First-principles data

formula; symmetry; method; result
C20H14F4O4; P-1; r2SCAN+rVV10; "average QTAIM charge of C 0.31 e; average QTAIM charge of H 0.10 e; average QTAIM charge of O -1.18 e; average QTAIM charge of F -0.69 e"
CaPd2Au; P4/mmm; r2SCAN; "average QTAIM charge of Ca 1.35 e; average QTAIM charge of Pd -0.39 e; average QTAIM charge of Au -0.57 e"